First-principles data

- Mo3InLiO8 (P3m1), Li vacancy (V_Li): r2SCAN with HSE06 band edges (remark: further charges may be stable) transition level above valence band (0/-1) 0.79 eV, transition level below conduction band (0/-1) 1.90 eV
- Au2Sr4BaO8 (I4/mmm), Au vacancy (V_Au): HSE06 (remark: further charges may be stable) transition level above valence band (+3/+2) 0.27 eV, transition level below conduction band (+3/+2) 2.75 eV, transition level above valence band (-1/-3) 1.95 eV, transition level below conduction band (-1/-3) 1.07 eV